DFT results

the study of a defect (r2SCAN+rVV10, against HSE06's band edges, with one trapped carrier's self-interaction removed) run on ZnBeSe2 (I-42d, no. 122), Li_Be finished: formation energy of the defect with the Fermi level at mid-gap, under growth conditions that favour it = -0.24 eV
the study of a defect (r2SCAN+rVV10, against HSE06's band edges) run on NaLaSiSe4 (Ama2, no. 40), H_i finished: formation energy of the defect with the Fermi level at mid-gap, under growth conditions that favour it = 1.79 eV, formation energy of H_i⁺ at the VBM = 0.40 eV
the study of a defect (r2SCAN, against HSE06's band edges) run on InAlS3 (P61, no. 169), P_S finished: formation energy of the defect with the Fermi level at mid-gap, under growth conditions that favour it = 1.47 eV, acceptor-related emission peak energy = 1.25 eV, classical carrier capture barrier ΔE_b = 0.65 eV
the study of a defect (r2SCAN+rVV10, against HSE06's band edges) run on ThSnCl6 (P-6, no. 174), In_Sn finished: formation energy of the defect with the Fermi level at mid-gap, under growth conditions that favour it = 0.49 eV, classical carrier capture barrier ΔE_b = 0.35 eV
the study of a defect (r2SCAN+rVV10, against HSE06's band edges, with one trapped carrier's self-interaction removed) run on CsGaSe2-mC16, Zn_Ga finished: formation energy of the defect with the Fermi level at mid-gap, under growth conditions that favour it = -0.11 eV
the study of a defect (r2SCAN, against HSE06's band edges) run on AcCuSe2 (P21/c, no. 14), H_i finished: formation energy of the defect with the Fermi level at mid-gap, under growth conditions that favour it = 1.45 eV, formation energy of H_i⁺ at the VBM relative to H2 gas = 0.78 eV
the study of a defect (r2SCAN, against HSE06's band edges) run on TlTaS3 (Pnma, no. 62), P_S finished: formation energy of the defect with the Fermi level at mid-gap, under growth conditions that favour it = 1.47 eV
the study of a defect (r2SCAN, against HSE06's band edges) run on LaTh3N5 (P3m1, no. 156), Sr_La finished: formation energy of the defect with the Fermi level at mid-gap, under growth conditions that favour it = 0.41 eV
the study of a defect (r2SCAN, against HSE06's band edges) run on CdPbSb2P12 (Pnma, no. 62), H_i finished: formation energy of the defect with the Fermi level at mid-gap, under growth conditions that favour it = 1.35 eV, formation energy of H_i⁺ at the VBM = 1.12 eV
the study of a defect (r2SCAN, against HSE06's band edges) run on Pb4PtTi3O12 (I4mm, no. 107), Tl_Pb finished: formation energy of the defect with the Fermi level at mid-gap, under growth conditions that favour it = 1.04 eV, classical carrier capture barrier ΔE_b = 0.25 eV
the study of a defect (r2SCAN, against HSE06's band edges) run on Ba2SiSe4 (P21/m, no. 11), As_Se finished: formation energy of the defect with the Fermi level at mid-gap, under growth conditions that favour it = 0.92 eV